Simulation summary

Compound & Symmetry & Theory & Remark & Result \\
\hline
Ga4PAs3 & P3m1 & GFN1-xTB (tight binding) & - & unit-cell volume 189.0 Å³; number of formula units Z 1 \\
SnKS3 & P-1 & PBEsol & - & unit-cell volume (Z = 2) 272.1 Å³ \\
Sc3SbSe2 & P-3m1 & r2SCAN & - & unit-cell volume (6 atoms) 131.8 Å³ \\
InSb2S4Cl & C2/m & HSE06+D3 & - & unit-cell volume (Z = 4) 740.5 Å³ \\
Zn2SrF6 & C2/m & HSE06 & - & unit-cell volume (Z = 2) 268.1 Å³; volume per atom 14.89 Å³ \\
Zn5RhCa & P4/mmm & PBEsol & - & unit-cell volume 123.8 Å³; number of formula units Z 1 \\
hcp Sc & P63/mmc & PET-OMAD-S (machine-learned potential) & - & unit-cell volume 47.26 Å³; number of atoms in the cell 2 \\
Lu2Sr2O5 & P4/mmm & SevenNet-l3i5+D3(BJ) (machine-learned potential) & - & unit-cell volume (9 atoms) 143.1 Å³; volume per atom 15.90 Å³ \\
SnSi6C3Ge4 & Cm & PET-OMat-S (machine-learned potential) & - & unit-cell volume 469.3 Å³; number of formula units Z 2 \\
InCo4Sc5 & P4/mmm & r2SCAN & - & unit-cell volume 169.5 Å³; number of formula units Z 1 \\
CdO & Fm-3m & B3LYP & - & unit-cell volume (Z = 4) 108.1 Å³ \\
TiPoO4 & Cc & r2SCANh & - & unit-cell volume 286.8 Å³; number of atoms in the cell 24 \\
TiRuRhIn & F-43m & LDA & - & unit-cell volume (Z = 4) 237.0 Å³ \\
Zn2HgCd2Se3S2 & Cm & Stillinger-Weber (force field) & - & unit-cell volume 490.7 Å³; number of formula units Z 2 \\
Tl3Sc5 & P63/mcm & PBE & - & unit-cell volume 389.0 Å³; number of formula units Z 2 \\
half-Heusler PtYSb & - & HSE06 & - & unit-cell volume 282.0 Å³; number of atoms in the cell 12 \\
Na4SnO3 & Cc & r2SCAN & - & unit-cell volume 528.6 Å³; number of formula units Z 4 \\
Bi2La & Cmce & PET-MAD-S 1.6 (machine-learned potential) & - & unit-cell volume 795.0 Å³; number of atoms in the cell 24 \\
WTeSe & C2/m & r2SCAN+rVV10 & - & unit-cell volume 287.2 Å³; number of atoms in the cell 12; volume per atom 23.93 Å³ \\
Ba2IrCuAl4 & Amm2 & PBEsol & - & unit-cell volume 371.3 Å³; number of atoms in the cell 16; volume per atom 23.21 Å³ \\
VSnO4 & I41md & r2SCAN & - & unit-cell volume 262.8 Å³; number of formula units Z 4 \\
TaZrTiSe6 & P3m1 & rVV10 & - & unit-cell volume 213.3 Å³; number of atoms in the cell 9 \\
fluorite-type AmO2 & - & LDA+U & - & unit-cell volume (12 atoms) 152.8 Å³; volume per atom 12.73 Å³ \\
VCdSrO4 & I4mm & PET-OMat-S (machine-learned potential) & doubtful: it relaxed to a cell whose proportions differ from the given one's by over 8% & unit-cell volume 184.9 Å³; number of atoms in the cell 14; volume per atom 13.20 Å³ \\
SnY4N2S & P-6m2 & vdW-DF2 & - & unit-cell volume 164.7 Å³; number of atoms in the cell 8 \\
HgBe3Te4 & P-43m & PBE & - & unit-cell volume (Z = 1) 207.7 Å³ \\
ZnCdSSe & Cm & PBEsol & - & unit-cell volume 189.0 Å³; number of formula units Z 2 \\
pyrite PtN2 & - & r2SCAN & - & unit-cell volume 112.0 Å³; number of atoms in the cell 12 \\
IrCoSi4 & P4/mmm & PBE & - & unit-cell volume (Z = 1) 84.99 Å³ \\
B20 CoGe & P213 & r2SCAN & - & unit-cell volume (Z = 4) 96.07 Å³ \\
Ga2NiCo2 & I4/mmm & r2SCAN & - & unit-cell volume 118.4 Å³; number of formula units Z 2 \\
InZr4Li & Cmmm & r2SCAN & - & unit-cell volume (Z = 2) 264.3 Å³; volume per atom 22.02 Å³ \\